Q: What does HSE06 with spin–orbit coupling give for electron transport in YScO$_2$S (P4mm)?
A: The highest power factor over relaxation time (300 K) is 7.5 ×10¹⁰ W/(m K² s), the highest power factor over relaxation time (600 K) is 23 ×10¹⁰ W/(m K² s) and the highest power factor over relaxation time (900 K) is 42 ×10¹⁰ W/(m K² s).